1. Ge2ILa3S8 (C2/c, monoclinic): r2SCAN+rVV10 unit cell volume 1407 Å³, number of atoms in the cell 56
2. BiAs3 (R-3m): r²SCAN unit cell volume (hexagonal axes) 651.4 Å³, number of atoms in the cell 24, volume per atom 27.14 Å³
3. rock-salt indium nitride: r²SCAN unit cell volume 101.3 Å³, number of atoms in the cell 8
4. AlN6Y5 (Cmmm, orthorhombic): HSE unit cell volume (Z = 2) 329.9 Å³
5. LTO La2NiO4: GGA-PBE (remark: not the ground state) unit cell volume 384.2 Å³, number of formula units Z 4, volume per atom 13.72 Å³
6. vanadium monosulfide (VS) (P2/c, monoclinic): r2SCAN+rVV10 unit cell volume (16 atoms) 249.6 Å³
7. CoNi3 (I4/mmm, tetragonal): GGA-PBEsol unit cell volume (16 atoms) 166.3 Å³
8. CaSn4Te5 (I4/mmm): rev-vdW-DF2 unit cell volume 647.6 Å³, number of formula units Z 2
9. NaNbS3 (R3c, rhombohedral): GGA-PBE unit cell volume (hexagonal axes) 660.1 Å³, number of atoms in the cell 30
10. In2IrSr (Cmcm, orthorhombic): rev-vdW-DF2 unit cell volume 384.0 Å³, number of formula units Z 4, volume per atom 24.00 Å³
11. L12 Tl3Y: GGA-PBEsol unit cell volume (4 atoms) 102.1 Å³
12. HgZn3Se4 (R3m): LDA unit cell volume (hexagonal axes) 559.0 Å³, number of formula units Z 3
13. ZnPt2Ga (I4/mmm): mBEEF unit cell volume 112.2 Å³, number of formula units Z 2, volume per atom 14.02 Å³
14. CdCl12Cs4In2 (R-3m, rhombohedral): MS0 unit cell volume (hexagonal axes) 1759 Å³, number of formula units Z 3
15. F5Pb2Rb (I4/mcm, tetragonal): r²SCAN unit cell volume (32 atoms) 609.6 Å³
16. Hf3Pb2Ti (Fmm2, orthorhombic): PET-OMat-S (machine-learned potential) unit cell volume 545.9 Å³, number of atoms in the cell 24
17. BLi2Pd3 (P4332, cubic): r2SCAN+rVV10 unit cell volume 307.4 Å³, number of atoms in the cell 24
18. MoNbSe3Te (P3m1, trigonal): PBE+D3(BJ) unit cell volume 128.5 Å³, number of formula units Z 1
19. Bi2CsK4 (R-3m, rhombohedral): r2SCAN+rVV10 unit cell volume (hexagonal axes, 42 atoms) 1921 Å³
20. Hf2Te13 (C2/m, monoclinic): r2SCAN+D4 unit cell volume 1015 Å³, number of atoms in the cell 30, volume per atom 33.82 Å³
21. AlB4N3P2 (Fmm2): GFN1-xTB (tight binding) unit cell volume (Z = 4) 543.9 Å³
22. Cu2Rh (P-3m1, trigonal): r²SCAN unit cell volume 37.21 Å³, number of atoms in the cell 3, volume per atom 12.40 Å³
23. C3PbSi3Sn (Pm, monoclinic): GGA-PBEsol unit cell volume 125.8 Å³, number of formula units Z 1
24. O3Rb2Sn2 (R-3m, rhombohedral): SevenNet-l3i5+D3(BJ) (machine-learned potential) unit cell volume (hexagonal axes, 21 atoms) 486.2 Å³, volume per atom 23.15 Å³